Calculated properties

Formula, Space group, Theory, Remark, Piezoelectric charge coefficient d14 [pC/N]
TiMnRhSi, "F-43m, No. 216", DFT-r2SCAN, signs depend on the cell's orientation, -4.8